Computed values

[r²SCAN] Ga5Pd3Sr2 (Ibam): EFG V_zz (Sr) = 0.87 ×10²¹ V/m², Sr-site field-gradient asymmetry parameter = 0.59, magnitude of C_Q(Sr) = 6.41 MHz, highest nuclear quadrupole resonance frequency of strontium = 1.04 MHz
[r²SCAN] In3PtLi3O8 (R-3m): EFG V_zz (Li) = 0.104 ×10²¹ V/m², Li-site field-gradient asymmetry parameter = 0.44, magnitude of C_Q(Li) = 0.101 MHz, highest nuclear quadrupole resonance frequency of lithium = 0.052 MHz, EFG V_zz (In) = 8.33 ×10²¹ V/m², In-site field-gradient asymmetry parameter = 0.03
[r2SCAN+rVV10] OsTlNaBr6 (P-31c): EFG V_zz (Br) = 38.0 ×10²¹ V/m², magnitude of C_Q(Br) = 283 MHz, highest nuclear quadrupole resonance frequency of bromine = 143 MHz
[r²SCAN] Ru5Ti2GeB2 (P4/mbm): EFG V_zz (Ti) = 2.09 ×10²¹ V/m², Ti-site field-gradient asymmetry parameter = 0.79, magnitude of C_Q(Ti) = 12.5 MHz, highest nuclear quadrupole resonance frequency of titanium = 2.49 MHz, EFG V_zz (Ge) = 6.94 ×10²¹ V/m², Ge-site field-gradient asymmetry parameter = 0.00
[r2SCAN+rVV10] TlBiHg2Br4 (Cm): EFG V_zz (Tl) = -12.4 ×10²¹ V/m², Tl-site field-gradient asymmetry parameter = 0.36, EFG V_zz (Bi) = 34.6 ×10²¹ V/m², Bi-site field-gradient asymmetry parameter = 0.47, magnitude of C_Q(Bi) = 353 MHz, highest nuclear quadrupole resonance frequency of bismuth = 57.8 MHz
[r²SCAN] Pd3MnLa2As4 (P-4m2): EFG V_zz (La) = -0.70 ×10²¹ V/m², La-site field-gradient asymmetry parameter = 0.91, magnitude of C_Q(La) = 3.50 MHz, highest nuclear quadrupole resonance frequency of lanthanum = 0.683 MHz, EFG V_zz (Mn) = 0.30 ×10²¹ V/m², Mn-site field-gradient asymmetry parameter = 0.00
[r2SCAN+rVV10] PuI2Br6 (C2/c): EFG V_zz (I) = 176 ×10²¹ V/m², I-site field-gradient asymmetry parameter = 0.00, magnitude of C_Q(I) = 2927 MHz, highest nuclear quadrupole resonance frequency of iodine = 878 MHz
[r²SCAN] Ta2V3Ir (P63/mmc): EFG V_zz (V) = -2.61 ×10²¹ V/m², V-site field-gradient asymmetry parameter = 0.85